* non-crystalline Al₁₆.₉Mg₉.₆Hf₈.₈Y₄.₈O₅₉.₈: r2SCAN+rVV10 (remark: a learned potential made the glass) electronic dielectric constant 3.37, static relative permittivity 14.1